First-principles data

According to DD-RSH-CAM, zirconium-site aluminum (Al_Zr) in Th3P4-type zirconium(IV) nitride has a transition level ε(+/-) measured from the VBM of 0.21 eV and a transition level ε(+/-) measured down from the CBM of 1.23 eV.